compound & space group & theory & remark & result \\
\hline
CeSi & Pnma & GGA-PBE & - & unit-cell volume 186.6 Å³; number of formula units Z 4 \\
Fe$_{2}$Co$_{3}$Si & P-3m1 & r2SCAN meta-GGA & - & unit cell volume 66.96 Å³; number of atoms in the cell 6 \\
Mg2ZnNiO4 & Cmmm & OFR2 & not the ground state & volume of the unit cell 148.4 Å³; number of atoms in the cell 16; volume per atom 9.278 Å³ \\
CsCl-type ScPd & - & DFT-LDA & - & unit-cell volume 33.63 Å³; number of atoms in the cell 2 \\
Ba2SiGeN4 & I-4 & MACE-MPA-0 (machine-learned potential) & - & unit cell volume 246.1 Å³; number of formula units Z 2; volume per atom 15.38 Å³ \\
1T-tantalum disulfide & - & r2SCAN+D3(BJ) & - & unit cell volume (Z = 1) 58.08 Å³ \\
HfCoNiSi$_{2}$ & Cccm & GGA-PBEsol & - & conventional cell volume (20 atoms) 261.5 Å³ \\
MnZn$_{2}$Ga$_{2}$P$_{4}$ & R3m & r2SCAN+rVV10 & - & volume of the conventional unit cell (hexagonal axes) 507.1 Å³; number of formula units Z 3 \\
CO$_{2}$ (carbon dioxide) & Fm-3m & r2SCAN+rVV10 & - & unit cell volume 88.04 Å³; number of formula units Z 4 \\
TbNiSn$_{3}$ & Pm-3m & GGA-PBE & - & cell volume V (Z = 3) 339.0 Å³ \\
Ru$_{5}$Pt & P-6m2 & OFR2 & - & unit-cell volume 82.24 Å³; number of formula units Z 1; volume per atom 13.71 Å³ \\
CsCl-type ZrRh & - & optB88-vdW & - & unit cell volume 35.64 Å³; number of formula units Z 1 \\
TiSi$_{3}$C$_{4}$ & Pmm2 & HSE06 hybrid DFT & - & cell volume (Z = 1) 87.60 Å³ \\
CSi$_{3}$ & P-4m2 & GFN1-xTB (tight binding) & - & cell volume (Z = 1) 64.14 Å³ \\
ZrCuSiAs-type SmMnAsO & - & r2SCAN meta-GGA & - & volume of the unit cell (Z = 2) 143.8 Å³ \\
orthorhombic Co2Fe2SmB & No. 35 & r2SCAN meta-GGA & - & unit-cell volume (Z = 4) 314.6 Å³; volume per atom 13.11 Å³ \\
FePtPdNi & R3m & EAM (force field) & - & unit cell volume (hexagonal axes, 12 atoms) 154.9 Å³; volume per atom 12.91 Å³ \\
Li2Mg & Cmcm & BLYP & - & cell volume 248.2 Å³; number of formula units Z 4 \\
GeH$_{3}$Cl (chlorogermane) & Cmc2$_{1}$ & r2SCAN+D3(BJ) & - & volume of the conventional unit cell 312.2 Å³; number of formula units Z 4 \\
LiPO3 & C2221 & r2SCAN0 & - & cell volume V 234.8 Å³; number of atoms in the cell 20 \\
Ca2Pd3Ga & R-3m & GGA-PBEsol & - & volume of the unit cell (hexagonal axes) 329.4 Å³; number of atoms in the cell 18 \\
ScCuSi & P-62m & SevenNet-0 (machine-learned potential) & - & cell volume (Z = 3) 140.7 Å³; volume per atom 15.63 Å³ \\
YAgSe$_{2}$ & P-3m1 & MACE-MPA-0 (machine-learned potential) & - & volume of the conventional unit cell (4 atoms) 97.88 Å³; volume per atom 24.47 Å³ \\
NaGdO2 & I41/amd & MACE-MPA-0 (machine-learned potential) & - & unit cell volume (16 atoms) 233.4 Å³ \\
WIr & I41/amd & GGA-PBEsol & - & conventional cell volume 118.4 Å³; number of atoms in the cell 8; volume per atom 14.80 Å³ \\
NbS (niobium monosulfide) & P-6m2 & GGA-PBEsol & - & unit cell volume (2 atoms) 30.30 Å³ \\
cubic perovskite lead metastannate & Pm-3m & GGA-PBE & - & unit cell volume 71.19 Å³; number of atoms in the cell 5; volume per atom 14.24 Å³ \\
Ho$_{2}$PoS$_{2}$ & Immm & r2SCAN+rVV10 & - & cell volume V (10 atoms) 300.6 Å³; volume per atom 30.06 Å³ \\
anatase-type ZrO2 & I41/amd & GGA-PBEsol & - & unit-cell volume (Z = 4) 169.1 Å³ \\
RuRhAl$_{2}$ & P4/mmm & r2SCAN meta-GGA & - & unit cell volume 52.85 Å³; number of atoms in the cell 4 \\
BaCaMnO$_{4}$ & I4mm & r2SCAN meta-GGA & - & volume of the conventional unit cell (14 atoms) 185.3 Å³ \\
Al4PAs2Sb & R3m & DFT-LDA & - & conventional cell volume (hexagonal axes) 555.5 Å³; number of formula units Z 3 \\